First-principles data

| Formula | Space group | Theory | Result |
|---|---|---|---|
| rhombohedral Sn3Si | R3m | r²SCAN | volume of the conventional unit cell (hexagonal axes) 373.9 Å³; number of formula units Z 3 |
| tetragonal ScMn2Al5 | I4/mmm | GGA-PBEsol | volume of the conventional unit cell 237.9 Å³; number of atoms in the cell 16; volume per atom 14.87 Å³ |
| monoclinic In2Al3NP4 | Cm | GGA-PBEsol | volume of the conventional unit cell (20 atoms) 396.7 Å³ |
| tetragonal Pb2SnHfO6 | P4/mmm | LDA | volume of the conventional unit cell 133.2 Å³; number of formula units Z 1 |
| trigonal PbSiC2 | P3m1 | PET-MAD-S 1.6 (machine-learned potential) | volume of the conventional unit cell 113.5 Å³; number of atoms in the cell 8 |
| orthorhombic Ta3W2Ru | Cmm2 | GGA-PBEsol | volume of the conventional unit cell 194.4 Å³; number of formula units Z 2 |
| orthorhombic LuScGe2 | Amm2 | AM05 | volume of the conventional unit cell (8 atoms) 157.0 Å³ |
| orthorhombic ScInTe3 | Cmc21 | HSE06+D3 | volume of the conventional unit cell 666.9 Å³; number of formula units Z 4; volume per atom 33.35 Å³ |
| α-B2O3 | P3121 | vdW-DF-C09 | volume of the conventional unit cell (Z = 3) 128.3 Å³ |
| tetragonal Co6ZnGeC2 | P4/mmm | GGA-PBEsol | volume of the conventional unit cell (10 atoms) 100.5 Å³; volume per atom 10.05 Å³ |
| ZrSnS4 | I-4m2 | r²SCAN | volume of the conventional unit cell (Z = 2) 310.9 Å³ |
| Sn | Pm-3m | PET-MAD-S 1.6 (machine-learned potential) | volume of the conventional unit cell (1 atom) 28.62 Å³ |
| trigonal Co2PtAl3 | P3m1 | SevenNet-0 (machine-learned potential) | volume of the conventional unit cell 86.95 Å³; number of formula units Z 1 |
| orthorhombic Zr8Co3Cu | C222 | GGA-PBEsol | volume of the conventional unit cell 425.6 Å³; number of formula units Z 2 |
| Ga5P2AsSb2 | I-4m2 | PET-OMat-S (machine-learned potential) | volume of the conventional unit cell (20 atoms) 498.4 Å³ |
| TaNi | Cmcm | r²SCAN | volume of the conventional unit cell (8 atoms) 114.2 Å³; volume per atom 14.28 Å³ |
| R8 Si | - | Tersoff (force field) | volume of the conventional unit cell (hexagonal axes, 24 atoms) 436.7 Å³ |
| orthorhombic TiMo2TaSi4 | Pmm2 | GGA-PBEsol | volume of the conventional unit cell (Z = 1) 117.1 Å³ |
| Ce2CuO4 | I4/mmm | GGA-PBEsol | volume of the conventional unit cell (14 atoms) 180.7 Å³ |
| rock-salt VN | Fm-3m | r²SCAN | volume of the conventional unit cell 72.08 Å³; number of atoms in the cell 8; volume per atom 9.010 Å³ |
| orthorhombic CaCu2O3 | Pmmn | HSE06 | volume of the conventional unit cell (12 atoms) 148.5 Å³ |
| Ni11GaGe6O24 | P-3m1 | r²SCAN | volume of the conventional unit cell (42 atoms) 420.0 Å³ |
| CsRbCa2As2 | P4mm | PET-OMat-S (machine-learned potential) | volume of the conventional unit cell (6 atoms) 221.7 Å³; volume per atom 36.95 Å³ |
| tetragonal TaNbMoRh | P4mm | HSEsol | volume of the conventional unit cell 63.26 Å³; number of atoms in the cell 4 |